DFT results

Q: What does rVV10 give for PNO2F6 (C2/m) (at 3 GPa)?
A: The lowest q = 0 optical phonon frequency ν_opt (minus sign if imaginary) is 50.59 cm⁻¹.